Calculated properties

When tetragonal Ca<sub>2</sub>YPt (P4mm) is calculated with r2SCAN, the unit cell volume is 121.8 Å³, the number of atoms in the cell is 4 and the volume per atom is 30.45 Å³. When TiBN2 (P21) is calculated with r2SCAN, the unit cell volume is 423.4 Å³, the number of atoms in the cell is 48 and the volume per atom is 8.820 Å³. When monoclinic La<sub>2</sub>C<sub>2</sub>O (C2/c) is calculated with r2SCAN, the volume of the conventional unit cell (20 atoms) is 382.5 Å³. We ran r²SCAN+rVV10 on orthorhombic KBi<sub>2</sub>CuS<sub>4</sub> (Cmcm) and found that its cell volume V is 769.3 Å³ and its number of formula units Z is 4. When monoclinic Hg<sub>4</sub>GeS<sub>6</sub> (Cc) is calculated with r²SCAN+rVV10, the cell volume is 1039 Å³ and the number of atoms in the cell is 44. When tetragonal SrSnSe<sub>2</sub> (P4/mmm) is calculated with WC, the cell volume is 112.4 Å³ and the number of atoms in the cell is 4. When triclinic C<sub>6</sub>H<sub>9</sub>N<sub>15</sub>O<sub>4</sub> (P-1) is calculated with r²SCAN+rVV10, the volume of the conventional unit cell is 624.2 Å³ and the number of atoms in the cell is 68. When triclinic MgTi<sub>2</sub>Si<sub>4</sub>O<sub>12</sub> (P1) is calculated with r²SCAN+U, the conventional cell volume (19 atoms) is 215.1 Å³ and the volume per atom is 11.32 Å³. We ran r²SCAN+rVV10 on triclinic C<sub>14</sub>H<sub>20</sub>BClFeOSn (P-1) and found that its unit cell volume (Z = 2) is 751.9 Å³. We ran r2SCAN on orthorhombic yttrium scandate (Pnma) and found that its cell volume (20 atoms) is 245.0 Å³ and its volume per atom is 12.25 Å³. When C6H10F6N2Si (P2/c) is calculated with LDA, the volume of the conventional unit cell (50 atoms) is 435.8 Å³. When monoclinic In<sub>3</sub>Ga<sub>2</sub>N<sub>2</sub>As<sub>3</sub> (Cm) is calculated with PBEsol, the volume of the unit cell (20 atoms) is 403.4 Å³ and the volume per atom is 20.17 Å³. We ran PBEsol on ZrSi5Ge6 (Cm) and found that its cell volume V (Z = 2) is 499.9 Å³. We ran r²SCAN+rVV10 on tetragonal GaAlSb<sub>2</sub> (P-4m2) and found that its unit cell volume is 115.8 Å³, its number of formula units Z is 1 and its volume per atom is 28.96 Å³. When LuB3O6 (Ibam) is calculated with PBE, the volume of the unit cell (40 atoms) is 391.2 Å³. When cubic Ba<sub>2</sub>RuZnO<sub>6</sub> (Fm-3m) is calculated with BEEF-vdW (remark: not the ground state), the volume of the conventional unit cell (40 atoms) is 548.3 Å³ and the volume per atom is 13.71 Å³. When tetragonal Cu<sub>2</sub>HgPbS<sub>4</sub> (I-42m) is calculated with PBEsol, the unit-cell volume (16 atoms) is 348.2 Å³. When La3Si2N3O4 (Immm) is calculated with MACE-MPA-0 (machine-learned potential), the unit cell volume is 290.4 Å³ and the number of formula units Z is 2. We ran PBEsol on cubic Fe<sub>12</sub>Si<sub>3</sub>Ge (Pm-3m) and found that its volume of the unit cell is 171.6 Å³ and its number of formula units Z is 1. When cubic Nb<sub>4</sub>MnFe<sub>3</sub> (Im-3m) is calculated with SevenNet-l3i5 (machine-learned potential), the unit cell volume (Z = 2) is 227.5 Å³. When trigonal W<sub>2</sub>PtS<sub>6</sub> (P3m1) is calculated with LDA, the unit cell volume is 154.3 Å³ and the number of formula units Z is 1. We ran PET-OMat-S (machine-learned potential) on orthorhombic Nb<sub>2</sub>CN (Imma) and found that its cell volume V (32 atoms) is 361.2 Å³. We ran PET-OMAD-S+D3(BJ) (machine-learned potential) on monoclinic tin(IV) fluoride (C2/c) and found that its unit cell volume is 219.9 Å³ and its number of formula units Z is 4. When trigonal SrGaGeH (P3m1) is calculated with PBE, the unit-cell volume is 79.28 Å³ and the number of atoms in the cell is 4.